{"formula": "BaSi7P10", "sg": "P1", "case": "interstitial P", "xc": "r2SCAN with HSE06 band edges", "remark": "further charges may be stable", "zero phonon line (electron capture at charge +3) [eV]": 0.77, "relaxation energy (electron capture at charge +3) [eV]": 0.25, "mean phonon energy (electron capture at charge +3) [meV]": 29, "lower bound on the Huang Rhys factor (electron capture at charge +3)": 8.5, "classical barrier to nonradiative capture (electron capture at charge +3) [eV]": 0.28, "emission peak if radiative (electron capture at charge +3) [eV]": 0.52}
{"formula": "MnAlSi", "sg": "I4mm", "xc": "LDA+SOC", "remark": "doubtful", "hole mass (harmonic mean over directions) [m_e]": 1.075}
{"formula": "Hf2S", "sg": "P63/mmc", "xc": "PET-OMAD-S (machine-learned potential)", "lowest optical phonon at the zone centre (negative if imaginary) [cm⁻¹]": 69.95}
{"formula": "Ga3Na4Ge3O12I", "sg": "P-43n", "xc": "DFT-r2SCAN", "remark": "signs depend on the cell's orientation", "piezoelectric strain coefficient (d14) [pC/N]": 8.9}
{"formula": "Cd5ZnS4Se2", "sg": "Cm", "xc": "PET-OMat-S (machine-learned potential)", "volume [Å³ per atom]": 26.3}
{"formula": "In2Rh3Mg", "sg": "Cmmm", "xc": "DFT-r2SCAN", "nearest neighbours (Mg–Rh) [Å]": 2.71, "nearest neighbours (Rh–In) [Å]": 2.74}
{"formula": "ReIr", "sg": "P-6m2", "case": "(10-11) surface", "xc": "DFT-r2SCAN", "surface energy [J/m²]": 3.45}
{"formula": "Y2Si2O7", "sg": "P21/m", "case": "at 300 K", "xc": "DFT-r2SCAN", "frequency below which heat is carried (50%) [cm-1]": 66, "frequency below which heat is carried (90%) [cm-1]": 165}
{"formula": "Ca10Ge6F", "sg": "I-42m", "xc": "DFT-r2SCAN", "resistivity times mean free path along worst axis [×10⁻¹⁶ Ω m²]": 82.5, "spin polarisation of current [%]": -39}
{"formula": "MgV2Si21O48", "sg": "C2", "xc": "derived from HSE06, and from the study of self-trapping (r2SCAN+rVV10, with the carrier's self-interaction removed), with any spin-orbit correction", "calculated band gap, with any spin-orbit shift, less the depth of the self-trapped hole's level [eV]": 1.62}
{"formula": "Pt2PdIn", "sg": "P4/mmm", "xc": "DFT-r2SCAN", "resistivity at 300 K [μΩ cm]": 19.0}
{"formula": "Y2Pt5Ga4", "sg": "Fmmm", "xc": "DFT-r2SCAN", "remark": "metallic, and in good metals electrons carry most of the heat", "bulk over shear modulus": 2.69, "longitudinal sound speed [km/s]": 4.27, "transverse sound speed [km/s]": 2.13, "mean sound speed [km/s]": 2.39, "Debye temperature [K]": 269, "minimum lattice thermal conductivity [W/(m K)]": 0.68}